First-principles data

DFT (r2SCAN) predicts that a (010)-oriented Pt3Fe2 surface (space group No. 43) (top layer Pt, then Fe) has an atom-projected moment m of the Pt atoms closest to the surface of 0.37 Bohr magnetons and an atom-projected moment m of the Fe atoms closest to the surface of 3.44 Bohr magnetons.

DFT (r2SCAN) predicts that a (001)-oriented NiGdSb2 surface (space group No. 129) (top layer half a layer of Sb, then Gd) has an atom-projected moment m of the Gd atoms closest to the surface of 7.08 Bohr magnetons.